With DFT (r2SCAN), we obtain for Co₅Pt₇ (Cm) an unsigned on-site spin magnetic moment (Co, w/ SOC) of 2.17 μB and a total spin moment M_spin with spin–orbit coupling (SOC) of 12.43 μB per formula unit. With DFT (r2SCAN), we obtain for UMoC₂ (Pnma) an unsigned on-site spin magnetic moment (U, w/ SOC) of 0.75 μB. Calculations on MnIrP (Pnma) with DFT (r2SCAN) yield an unsigned on-site spin magnetic moment (Mn, w/ SOC) of 3.66 μB and a total spin moment M_spin with spin–orbit coupling (SOC) of 3.55 μB per formula unit. Calculations on low-temperature phase MnBi (P63/mmc) with DFT (r2SCAN) yield an unsigned on-site spin magnetic moment (Mn, w/ SOC) of 4.15 μB, an unsigned on-site spin magnetic moment (Bi, w/ SOC) of 0.16 μB and a total spin moment M_spin with spin–orbit coupling (SOC) of 4.00 μB per formula unit.